Compound & Symmetry & Method & Ambipolar mobility [cm²/(V s)] \\
\hline
cubic cobalt antimony sulfide (CoSbS) & P2₁3, no. 198 & PBEsol, with HSE06's band energies & 82 \\